Computed values

r²SCAN+rVV10 run on Sr₂Pt₂Sb [Immm, orthorhombic] finished: E above hull = 41 meV/atom, cohesive energy of the solid = 4.80 eV/atom, density of states at the Fermi energy = 0.18 per eV per atom, bare Sommerfeld coefficient = 2.05 mJ/(mol K²), crystallographic density Dx = 9.33 g/cm³, SOC-corrected formation energy = -0.973 eV/atom
PBEsol+DMFT run on LaRu2AsP [I4mm] finished: electronic heat capacity coefficient = 5.655 mJ/(mol K²)